First-principles data

monoclinic Cu2 Te4 V1 Y1 in No. 10 / DFT (PBEsol) / volume of the conventional unit cell: 203.5 Å³ / number of formula units Z: 1
Mo2ZrSnS8 in Amm2 / rVV10 / conventional cell volume (48 atoms): 1010 Å³
rhombohedral Mo3 Ti1 in No. 166 / MACE-MPA-0 (machine-learned potential) / unit cell volume (hexagonal axes, 12 atoms): 190.4 Å³ / volume per atom: 15.87 Å³
monoclinic As1 Fe7 in No. 12 / r2SCAN meta-GGA / conventional cell volume: 192.2 Å³ / number of atoms in the cell: 16
tetragonal In1 Se1 in No. 139 / MACE-MPA-0 (machine-learned potential) / volume of the unit cell (Z = 4): 265.3 Å³
rhombohedral perovskite KNbO$_{3}$ / PET-OMat-S (machine-learned potential) / volume of the unit cell (hexagonal axes): 205.4 Å³ / number of atoms in the cell: 15
tetragonal Be2 Cd3 Te5 in No. 119 / DFT (PBEsol) / unit-cell volume (20 atoms): 578.2 Å³
C14H18Br2N2S2 in P-1 / r²SCAN+rVV10 / unit-cell volume: 396.3 Å³ / number of atoms in the cell: 38 / volume per atom: 10.43 Å³
hexagonal Al1 Co3 Nb2 in No. 194 / r2SCAN meta-GGA / volume of the unit cell: 165.1 Å³ / number of formula units Z: 2
TaReOs in Ama2 / DFT (PBE) / unit cell volume (12 atoms): 190.8 Å³
hexagonal Ni6 P4 Sc1 in No. 187 / SevenNet-l3i5 (machine-learned potential) / cell volume V: 132.4 Å³ / number of atoms in the cell: 11
orthorhombic Co1 Pa1 in No. 63 / r2SCAN meta-GGA / cell volume V: 146.3 Å³ / number of atoms in the cell: 8 / volume per atom: 18.29 Å³